CsInTe2 [C2/c] | vdW-DF2 | volume of the conventional unit cell (Z = 16) 3080 Å³ | volume per atom 48.13 Å³
Fe3Mn [Pm-3m] | MACE-MPA-0 (machine-learned potential) | volume of the conventional unit cell (4 atoms) 43.91 Å³
MoO3 [P6/mmm] | MACE-MPA-0 (machine-learned potential) | volume of the conventional unit cell (Z = 1) 43.85 Å³ | volume per atom 10.96 Å³
Hf2Sn2PtTe10 [P3m1] | LDA | volume of the conventional unit cell (15 atoms) 423.3 Å³ | volume per atom 28.22 Å³
WAl3 [C2/m] | r2SCAN | volume of the conventional unit cell (32 atoms) 478.7 Å³ | volume per atom 14.96 Å³
KS8 [I4/mmm] | MACE-MPA-0 (machine-learned potential) | volume of the conventional unit cell (Z = 2) 585.8 Å³ | volume per atom 32.55 Å³
ThIn [Pbcm] | r2SCAN | volume of the conventional unit cell 458.4 Å³ | number of atoms in the cell 16
La2CdPtO6 [P21/c] | r2SCAN | volume of the conventional unit cell (20 atoms) 273.8 Å³ | volume per atom 13.69 Å³
MgPtO2 [Cmmm] | r2SCAN | volume of the conventional unit cell (Z = 4) 179.5 Å³
Sc6ZnTe2 [P-62m] | r2SCAN | volume of the conventional unit cell 200.9 Å³ | number of atoms in the cell 9
NiSi31B16P16 [C2] | r2SCAN | volume of the conventional unit cell (Z = 2) 1942 Å³
Cs2MgCl4 [I4/mmm] | LDA | volume of the conventional unit cell (14 atoms) 399.9 Å³ | volume per atom 28.56 Å³
CsLi2Sb [Pmmn] | PET-MAD-S 1.6 (machine-learned potential) | volume of the conventional unit cell 256.8 Å³ | number of formula units Z 2
Ta3Ir4Cu [Pmmm] | PBEsol | volume of the conventional unit cell (Z = 1) 119.7 Å³
AgHg2InTe4 [I-42m] | PBEsol | volume of the conventional unit cell 539.8 Å³ | number of formula units Z 2
ordered Mg0.4Zn0.6S [R3m] | PBEsol | volume of the conventional unit cell (hexagonal axes) 614.8 Å³ | number of atoms in the cell 30 | volume per atom 20.49 Å³